Simulation summary

- tetragonal tungsten triselenide (WSe3) [P4/nmm, no. 129]: GGA-PBE (remark: doubtful) volume of the conventional unit cell (8 atoms) 298.1 Å³